Computed values

Sr₆Ge₅N₂ [Pmmn, #59] / r2SCAN+rVV10 / cell volume V (26 atoms) 650.8 Å³
Sr₂RhCdN [P4/mmm, #123] / PBEsol / cell volume V (5 atoms) 110.7 Å³
YAuGe [P-6m2] / BEEF-vdW / unit cell volume 128.9 Å³ / number of formula units Z 2
SrMg11Rh [C2/m] / r2SCAN / unit cell volume (26 atoms) 599.8 Å³
Sc₅Rh [Cmcm, #63] / PBE / unit cell volume 537.4 Å³ / number of atoms in the cell 24
AuZn₄Ga [P4/mmm, #123] / PET-OMat-S (machine-learned potential) / unit-cell volume 97.28 Å³ / number of formula units Z 1
TiPtRu₂Si₄ [Pm, #6] / PBEsol / conventional cell volume 113.0 Å³ / number of atoms in the cell 8
Al₅N₄As [I-4, #82] / PBEsol / unit cell volume 245.2 Å³ / number of atoms in the cell 20 / volume per atom 12.26 Å³
K3InI4 [I4/mmm] / SevenNet-0 (machine-learned potential) / cell volume V (16 atoms) 746.0 Å³
Au₅CoSn₆ [P-3m1, #164] / r2SCAN / volume of the conventional unit cell (12 atoms) 259.9 Å³
YInN2 [P4/nmm] / PBE / volume of the unit cell 111.7 Å³ / number of formula units Z 2
Zr3AlC2 MAX phase [P63/mmc] / PET-OMat-S (machine-learned potential) / unit cell volume (Z = 2) 192.1 Å³
GdCr(NH₂)₆ [R-3, #148] / r2SCAN+rVV10 / conventional cell volume (hexagonal axes, Z = 3) 469.2 Å³
Zr₂MoPd [P4/mmm, #123] / r2SCAN / volume of the unit cell (4 atoms) 73.60 Å³
CaScSe2 [P4/mmm] / LDA / volume of the conventional unit cell (4 atoms) 85.37 Å³
Hg4CdSe5 [I-4m2] / r2SCAN+rVV10 / conventional cell volume 577.6 Å³ / number of atoms in the cell 20 / volume per atom 28.88 Å³
C₈H₁₃CuN₅O₇ [P-1, #2] / r2SCAN+rVV10 / unit cell volume (68 atoms) 602.5 Å³
Ti₅V [P-62m, #189] / r2SCAN (remark: doubtful: a missing or small moment may come from starting with too little spin, or none) / cell volume V 100.0 Å³ / number of atoms in the cell 6
ordered Mg₀.₂Zn₀.₈S [R3m, #160] / PBEsol / unit-cell volume (hexagonal axes) 595.8 Å³ / number of atoms in the cell 30
Rh5Pt4 [I4/mmm] / r2SCAN / conventional cell volume 261.0 Å³ / number of formula units Z 2 / volume per atom 14.50 Å³
ScInAl2O6 [P-3m1] / r2SCAN / volume of the conventional unit cell (Z = 1) 106.4 Å³
hexagonal diamond Sn / r2SCAN-L / unit cell volume (4 atoms) 142.5 Å³
Pt₇Ge [Fm-3m, #225] / r2SCAN / unit-cell volume (32 atoms) 489.5 Å³
PtTl [P6/mmm] / r2SCAN / cell volume V (6 atoms) 131.2 Å³
LiScTe₂ [R-3m, #166] / r2SCAN-L / cell volume V (hexagonal axes) 310.8 Å³ / number of atoms in the cell 12
Ba2AlNbO6 [P63mc] / r2SCAN / unit cell volume (20 atoms) 270.4 Å³
Sn₂Si₇C [R3m, #160] / LDA / cell volume V (hexagonal axes, 30 atoms) 593.9 Å³
SrCuTeF [P4/nmm, #129] / HSE06 / volume of the conventional unit cell 167.8 Å³ / number of formula units Z 2
Zn₂Hg₂SSe₂Te [Pmm2, #25] / Stillinger-Weber (force field) / volume of the conventional unit cell 207.2 Å³ / number of formula units Z 1
CuGePS [Pca2₁, #29] / r2SCAN+rVV10 / unit cell volume (16 atoms) 296.3 Å³ / volume per atom 18.52 Å³
AgCu [P4/mmm] / BEEF-vdW / unit cell volume 31.02 Å³ / number of formula units Z 1
GaAl2As2Sb [I-4m2] / PBEsol / unit-cell volume 298.8 Å³ / number of formula units Z 2 / volume per atom 24.90 Å³